Simulation summary

optB88-vdW gives VNbP$_{2}$ (Pmc2$_{1}$) (on the lattice of VWP2) a computed energy band gap of 0.00 eV.
DD-r2SCANH predicts that aluminum orthovanadate (P2/c) has a computed energy band gap of 3.02 eV.
HSE gives TiCo2Sn (P4/mmm) (+0.5% biaxial strain in the (001) plane) (remark: doubtful) a computed energy band gap of 0.00 eV.
HSE gives a random alloy of Bi1.25Cr0.75Te3 (R-3m) a computed energy band gap of 0.47 eV.
r2SCAN-L predicts that CrRu$_{2}$Ir$_{6}$ (C2/m) has a computed energy band gap of 0.00 eV.
HSE gives C$_{19}$H$_{15}$N$_{3}$ (P$\bar{1}$) a computed energy band gap of 3.75 eV.
HSE predicts that C$_{14}$H$_{8}$F$_{16}$I$_{2}$N$_{2}$ (P$\bar{1}$) has a computed energy band gap of 5.48 eV.
r2SCAN+D3(BJ) predicts that Ga3AlNAs3 (Pm) has a computed energy band gap of 0.00 eV.
HSE predicts that MnFe3 (Pm-3n) has a computed energy band gap of 0.00 eV.
GGA-PBEsol gives chalcopyrite beryllium silicon nitride (I$\bar{4}$2d) (at 5 GPa) a computed energy band gap of 3.40 eV.
DD-RSH-CAM gives ilmenite-type lithium metaniobate (R$\bar{3}$) (+1% biaxial strain in the (0001) plane) a computed energy band gap of 6.88 eV. As measured, unstrained LiNbO3 (trigonal, R3c) has a band gap of 4.0 eV.
HSE predicts that Hg$_{3}$SeS$_{2}$ (C2) has a computed energy band gap of 2.12 eV.
HSE gives carbon ditelluride (Cmce) a computed energy band gap of 0.88 eV.
r²SCAN gives In$_{12}$Ga$_{6}$Ge (R$\bar{3}$) a computed energy band gap of 0.00 eV.
HSE06+D3 predicts that zinc-blende indium monoarsenide has a computed energy band gap of 0.60 eV. As measured, it has a band gap of 0.36 eV (sphalerite, at Γ).
r2SCAN+rVV10 gives LiSe$_{2}$Br$_{6}$ (C2/m) a computed energy band gap of 0.00 eV.